Computed values

Crystal, Symmetry, Functional, Electric field gradient (EFG) V_zz at barium nuclei [×10²¹ V/m²], Asymmetry parameter η of the Ba EFG tensor, Absolute value of eQV_zz/h at the barium nucleus [MHz], Maximum barium nuclear quadrupole resonance (NQR) frequency [MHz], Electric field gradient (EFG) V_zz at copper nuclei [×10²¹ V/m²], Asymmetry parameter η of the Cu EFG tensor
Chinese purple (BaCuO6Si2), "I4_1/acd, no. 142", r2SCAN+U, -7.76, 0.38, 44.3, 22.6, -5.62, 0.12